First-principles data

Within r²SCAN with HSE06 band edges, the point defect V(S) in Ca2AgBiS4 (calcium silver bismuth sulfide) (space group Fmm2) (Wyckoff 8d, x = 0.24, y = 0, z = 0.71) (remark: further charges may be stable) is found to have a zero-phonon transition energy for electron capture by the q = +2 defect of 0.69 eV, a lattice relaxation energy for electron capture by the +2 charge state of 0.56 eV, an average phonon energy for electron capture in charge state +2 of 13 meV, a lower-bound estimate of the Huang–Rhys parameter S for electron trapping in charge state +2 of 44.6 and a classical activation energy for non-radiative electron capture by a centre of charge +2 of 0.01 eV. Within r²SCAN with HSE06 band edges, the point defect F(S) in Hf2N2S (space group Immm) is found to have a ZPL for capture of a valence-band hole (initial charge state 0) of 2.45 eV, a structural relaxation energy after a defect of charge 0 captures a hole of 0.77 eV, a ⟨ħω⟩ (h⁺ capture, initial q = 0) of 40 meV, a lower bound on the Huang–Rhys factor S for hole capture in charge state 0 of 19.3, a classical activation barrier to radiationless hole capture at a centre of charge 0 of 0.91 eV and an emission peak energy for radiative hole capture in charge state 0 of 1.67 eV. The point defect V(N) in AlN (aluminum nitride) (space group P4_2/mnm) was studied in r²SCAN with HSE06 band edges, where its ZPL for capture of a valence-band hole (initial charge state 0) equals 4.09 eV, its structural relaxation energy after a defect of charge 0 captures a hole equals 0.88 eV, its ⟨ħω⟩ (h⁺ capture, initial q = 0) equals 64 meV, its lower bound on the Huang–Rhys factor S for hole capture in charge state 0 equals 13.7, its classical activation barrier to radiationless hole capture at a centre of charge 0 equals 2.93 eV and its emission peak energy for radiative hole capture in charge state 0 equals 3.21 eV. The point defect O(S) in Na2Ba2UO2S4 (space group P-1) (crystallographic site 2i, (x, y, z) = (0.1, 0.2, 0.62)) was studied in r²SCAN with HSE06 band edges, where its zero-phonon transition energy for electron capture by the q = +1 defect equals 2.05 eV, its lattice relaxation energy for electron capture by the +1 charge state equals 0.71 eV, its average phonon energy for electron capture in charge state +1 equals 29 meV, its lower-bound estimate of the Huang–Rhys parameter S for electron trapping in charge state +1 equals 24.2, its classical activation energy for non-radiative electron capture by a centre of charge +1 equals 0.63 eV and its peak photon energy emitted if electron capture by the +1 charge state is radiative equals 1.34 eV.